Simulation summary

At the DFT-r2SCAN level, Sn$_4$PtPdCa$_2$ in No. 38 shows a DOS(E$_F$) (with SOC) of 0.30 per eV per atom.
According to DFT-r2SCAN, IrRuMg$_4$La$_2$ in No. 38 has a DOS(E$_F$) (with SOC) of 0.74 per eV per atom and a cohesive energy with SOC of 3.71 eV/atom.
According to r²SCAN+rVV10, anti-Th3P4-type Y$_4$Sb$_3$ has a DOS(E$_F$) (with SOC) of 0.62 per eV per atom.
At the DFT-r2SCAN level, ScWMn4 in F-43m shows a DOS(E$_F$) (with SOC) of 0.92 per eV per atom and a cohesive energy with SOC of 4.00 eV/atom.
According to DFT-r2SCAN, VTa$_2$C$_2$ in No. 12 has a DOS(E$_F$) (with SOC) of 0.39 per eV per atom and a cohesive energy with SOC of 7.62 eV/atom.
According to DFT-r2SCAN, Ga$_2$InIr$_2$ in No. 139 has a DOS(E$_F$) (with SOC) of 0.22 per eV per atom.
At the r²SCAN+rVV10 level, V$_2$HgSe$_4$ in No. 12 shows a DOS(E$_F$) (with SOC) of 0.31 per eV per atom.
At the r²SCAN+rVV10 level, Sc$_3$Te$_2$Se$_2$ in No. 12 shows a DOS(E$_F$) (with SOC) of 0.33 per eV per atom.
According to DFT-r2SCAN, Ir$_5$La$_7$ in No. 12 has a DOS(E$_F$) (with SOC) of 0.60 per eV per atom and a cohesive energy with SOC of 5.61 eV/atom.
According to DFT-r2SCAN, Pt$_2$Sc$_2$SbAs in No. 6 has a DOS(E$_F$) (with SOC) of 0.002 per eV per atom.
At the DFT-r2SCAN level, InAuNb$_4$C$_2$ in No. 187 shows a DOS(E$_F$) (with SOC) of 0.39 per eV per atom.
At the DFT-r2SCAN level, Os$_3$PaK$_2$O$_{12}$ in No. 166 shows a DOS(E$_F$) (with SOC) of 0.43 per eV per atom.
At the DFT-r2SCAN level, Sn$_3$Ni$_{12}$V in No. 123 shows a DOS(E$_F$) (with SOC) of 0.28 per eV per atom.
At the DFT-r2SCAN level, ScHf4Se8 in R-3m shows a DOS(E$_F$) (with SOC) of 0.35 per eV per atom.
According to DFT-r2SCAN, RhTiHf$_2$ in No. 123 has a DOS(E$_F$) (with SOC) of 0.48 per eV per atom and a cohesive energy with SOC of 5.95 eV/atom.
At the DFT-r2SCAN level, BiInTi in No. 46 shows a DOS(E$_F$) (with SOC) of 0.67 per eV per atom.
According to DFT-r2SCAN, Rh$_5$Sb in No. 65 has a DOS(E$_F$) (with SOC) of 1.07 per eV per atom.
According to DFT-r2SCAN, SnZnSc$_4$N$_2$ in No. 187 has a DOS(E$_F$) (with SOC) of 0.58 per eV per atom.
According to r²SCAN+rVV10, SnZrMnSe$_3$ in No. 63 has a DOS(E$_F$) (with SOC) of 0.22 per eV per atom.
At the DFT-r2SCAN level, Ir$_2$Dy$_7$Te$_2$ in No. 44 shows a DOS(E$_F$) (with SOC) of 0.60 per eV per atom.
At the DFT-r2SCAN level, NiHf$_2$N in No. 63 shows a DOS(E$_F$) (with SOC) of 0.44 per eV per atom and a cohesive energy with SOC of 6.49 eV/atom.
At the DFT-r2SCAN level, Co$_9$HfSc$_2$ in No. 166 shows a DOS(E$_F$) (with SOC) of 1.13 per eV per atom and a cohesive energy with SOC of 4.83 eV/atom.
At the DFT-r2SCAN level, Ir$_8$Ti in No. 139 shows a DOS(E$_F$) (with SOC) of 0.96 per eV per atom and a cohesive energy with SOC of 6.50 eV/atom.
At the DFT-r2SCAN level, Ga$_4$Pt$_7$La$_3$ in No. 12 shows a DOS(E$_F$) (with SOC) of 0.38 per eV per atom.